First-principles data

Li2CaZrO4 in I-4m2, #119 | DFT-HSE06 | calculated band-gap energy 5.08 eV
ScCdGe in P6_3mc, #186 | DFT-PBEsol | minimum optical phonon frequency ω_min at the Γ point (imaginary modes negative) 15.16 cm⁻¹